{"formula": "LiAl(NH2)4 (lithium tetraamidoaluminate)", "sg": "P2_1/c", "xc": "r²SCAN+rVV10", "effective mass of electrons at an angle of 14° to the normal of the ab plane [m₀]": 0.53, "me* perpendicular to that axis [m₀]": 0.49}